r2SCAN gives hexagonal TaRhGa (No. 187) an energy above hull of 60 meV/atom, a cohesive energy of 5.95 eV/atom, a states at Fermi level of 0.39 per eV per atom, an unenhanced Sommerfeld coefficient of 2.73 mJ/(mol K²), a density of 12.9 g/cm³ and a formation energy with spin-orbit coupling of -0.539 eV/atom.
r2SCAN gives Y3Mg3CuZnGa (P-6) an energy above hull of 4 meV/atom, a cohesive energy of 3.24 eV/atom, a states at Fermi level of 0.67 per eV per atom, an unenhanced Sommerfeld coefficient of 14.22 mJ/(mol K²) and a density of 4.48 g/cm³.
r2SCAN predicts that La2Rh4Ge3 (Cmce) has an energy above hull of 79 meV/atom, a cohesive energy of 5.46 eV/atom, a states at Fermi level of 0.42 per eV per atom, an unenhanced Sommerfeld coefficient of 9.00 mJ/(mol K²) and a density of 9.25 g/cm³.
r2SCAN predicts that monoclinic Ca5MgCu4 (No. 12) has an energy above hull of 60 meV/atom, a cohesive energy of 2.82 eV/atom, a states at Fermi level of 0.61 per eV per atom, an unenhanced Sommerfeld coefficient of 14.4 mJ/(mol K²) and a density of 2.96 g/cm³.
r2SCAN predicts that orthorhombic Ca3NiCu2 (No. 62) has an energy above hull of 26 meV/atom, a cohesive energy of 3.20 eV/atom, a states at Fermi level of 0.54 per eV per atom, an unenhanced Sommerfeld coefficient of 7.68 mJ/(mol K²) and a density of 3.64 g/cm³.
r2SCAN predicts that hexagonal MnAuZn (No. 189) has an energy above hull of 22 meV/atom, a cohesive energy of 2.96 eV/atom, a states at Fermi level of 0.40 per eV per atom, an unenhanced Sommerfeld coefficient of 2.85 mJ/(mol K²), a density of 11.04 g/cm³ and a formation energy with spin-orbit coupling of -0.271 eV/atom.
r2SCAN gives hexagonal Hf2NiAsP (No. 194) an energy above hull of 57 meV/atom, a cohesive energy of 5.83 eV/atom, a states at Fermi level of 0.16 per eV per atom, an unenhanced Sommerfeld coefficient of 1.90 mJ/(mol K²), a density of 10.62 g/cm³ and a formation energy with spin-orbit coupling of -1.097 eV/atom.
r2SCAN predicts that NiPt6Ga (P4/mmm) has an energy above hull of 39 meV/atom, a cohesive energy of 5.45 eV/atom, a states at Fermi level of 0.93 per eV per atom, an unenhanced Sommerfeld coefficient of 17.52 mJ/(mol K²), a density of 18.37 g/cm³ and a formation energy with spin-orbit coupling of -0.229 eV/atom.
r²SCAN+rVV10 gives rhombohedral Ca4Te3 (No. 166) an energy above hull of 70 meV/atom, a cohesive energy of 3.92 eV/atom, a states at Fermi level of 0.14 per eV per atom, an unenhanced Sommerfeld coefficient of 2.31 mJ/(mol K²), a density of 3.73 g/cm³ and a formation energy with spin-orbit coupling of -1.574 eV/atom.
r2SCAN gives orthorhombic BaMg5Au2 (No. 71) an energy above hull of 3 meV/atom, a cohesive energy of 2.64 eV/atom, a states at Fermi level of 0.57 per eV per atom, an unenhanced Sommerfeld coefficient of 10.72 mJ/(mol K²), a density of 5.46 g/cm³ and a formation energy with spin-orbit coupling of -0.474 eV/atom.
r²SCAN+rVV10 gives Ca3P (P21/m) an energy above hull of 96 meV/atom, a cohesive energy of 3.31 eV/atom, a states at Fermi level of 0.31 per eV per atom, an unenhanced Sommerfeld coefficient of 2.92 mJ/(mol K²) and a density of 1.92 g/cm³.
r2SCAN gives EuOsGeSi (P21/m) an energy above hull of 0.0 meV/atom, a cohesive energy of 5.37 eV/atom, a states at Fermi level of 0.64 per eV per atom, an unenhanced Sommerfeld coefficient of 6.00 mJ/(mol K²), a density of 9.56 g/cm³ and a formation energy with spin-orbit coupling of -0.660 eV/atom.